Computed values

r2SCAN run on Fe2Co2NiIrAl2 (P-4m2) finished: field gradient Vzz (Al) = 1.01 ×10²¹ V/m², field gradient's asymmetry (Al) = 0.74, quadrupole coupling size (Al) = 3.58 MHz, highest NQR line (Al) = 0.989 MHz
r2SCAN run on Na3PdCr2Se6 (C2/m) finished: field gradient Vzz (Cr) = 1.75 ×10²¹ V/m², field gradient's asymmetry (Cr) = 0.61, quadrupole coupling size (Cr) = 6.36 MHz, highest NQR line (Cr) = 3.37 MHz
r2SCAN+rVV10 run on ZnSn₂As₃ (Cc) finished: field gradient Vzz (Zn) = 1.35 ×10²¹ V/m², field gradient's asymmetry (Zn) = 0.99, quadrupole coupling size (Zn) = 3.99 MHz, highest NQR line (Zn) = 1.06 MHz
r2SCAN run on Y₄CuAl₁₂ (Im3̄m) finished: field gradient Vzz (Y) = 4.53 ×10²¹ V/m², field gradient's asymmetry (Y) = 0.00, field gradient Vzz (Cu) = 0.00 ×10²¹ V/m²
r2SCAN+rVV10 run on CsNbBr6 (C2/c) finished: field gradient Vzz (Cs) = -0.46 ×10²¹ V/m², field gradient's asymmetry (Cs) = 0.04, quadrupole coupling size (Cs) = 0.038 MHz, highest NQR line (Cs) = 0.008 MHz, field gradient Vzz (Nb) = -0.49 ×10²¹ V/m², field gradient's asymmetry (Nb) = 0.78
r2SCAN+rVV10 run on C₆H₇N₃O (C2/c) finished: field gradient Vzz (O) = -14.1 ×10²¹ V/m², field gradient's asymmetry (O) = 0.46, quadrupole coupling size (O) = 8.71 MHz, highest NQR line (O) = 2.52 MHz
r2SCAN+rVV10 run on Y₆CSe₂ (P2₁/c) finished: field gradient Vzz (C) = 0.83 ×10²¹ V/m², field gradient's asymmetry (C) = 0.60, field gradient Vzz (Se) = 3.69 ×10²¹ V/m², field gradient's asymmetry (Se) = 0.39
r2SCAN run on SrPdGa (P2₁/c) finished: field gradient Vzz (Sr) = -2.32 ×10²¹ V/m², field gradient's asymmetry (Sr) = 0.87, quadrupole coupling size (Sr) = 17.1 MHz, highest NQR line (Sr) = 2.67 MHz, field gradient Vzz (Pd) = 7.32 ×10²¹ V/m², field gradient's asymmetry (Pd) = 0.84